Computed values

| Formula | Symmetry | experimental value | Functional | Result |
|---|---|---|---|---|
| zinc-blende BeTe | - | linear thermal expansion coefficient 7.66 10⁻⁶/K (zinc blende, 300 K) | r2SCAN+rVV10 | mean linear thermal expansion at 300 K in the full quasi-harmonic approximation by r2SCAN 8.2 10⁻⁶/K; share of the positive part of the expansion at 300 K that modes with a negative Grüneisen parameter cancel, by r2SCAN 0.00 %; adiabatic warming under pressure at 300 K by r2SCAN with dispersion forces 4.72 K/GPa |
| tetragonal MoC | I41md | MoC (phase not stated): linear thermal expansion coefficient 5.67 10⁻⁶/K (298 to 1273 K) | DFT (r2SCAN) | mean linear thermal expansion at 300 K in the full quasi-harmonic approximation by r2SCAN 4.0 10⁻⁶/K; share of the positive part of the expansion at 300 K that modes with a negative Grüneisen parameter cancel, by r2SCAN 0.00 % |